Simulation summary

phonons alone in PBEsol, at 300 K run on Sc5Ge3 [P63/mcm] finished: 300 K mean free path of conduction electrons = 4.2 nm